CoIr (C2/m) / r2SCAN meta-GGA / worst-axis resistivity scaling figure of merit ρ0 × λ: 15.4 ×10⁻¹⁶ Ω m²
Zn17AgY (R3m) / r2SCAN meta-GGA / worst-axis resistivity scaling figure of merit ρ0 × λ: 24.2 ×10⁻¹⁶ Ω m²
Pd4Y3Si4 (Immm) / r2SCAN meta-GGA / worst-axis resistivity scaling figure of merit ρ0 × λ: 20.8 ×10⁻¹⁶ Ω m²
V2Ta2TiB6 (Cmmm) / r2SCAN meta-GGA / worst-axis resistivity scaling figure of merit ρ0 × λ: 24.0 ×10⁻¹⁶ Ω m²